## BaSr (space group No. 65)
r2SCAN results
E_hull: 2 meV/atom
cohesive energy (E_coh): 1.93 eV atom⁻¹
density of states at the Fermi level: 0.67 per eV per atom
mass density: 3.03 g/cm^3

## Fr2TlBiI6 (space group No. 225)
r²SCAN+rVV10 results
E_hull: 38 meV/atom
mass density: 5.43 g/cm^3
formation energy with SOC: -0.996 eV atom⁻¹

## NaTlSe (space group No. 62)
r²SCAN+rVV10 results
E_hull: 8 meV/atom
cohesive energy (E_coh): 2.89 eV atom⁻¹
mass density: 6.09 g/cm^3
formation energy with SOC: -0.800 eV atom⁻¹

## NaLi3Pa2Te6 (space group No. 12)
r²SCAN+rVV10 results
E_hull: 40 meV/atom
cohesive energy (E_coh): 3.98 eV atom⁻¹
mass density: 5.97 g/cm^3
formation energy with SOC: -1.079 eV atom⁻¹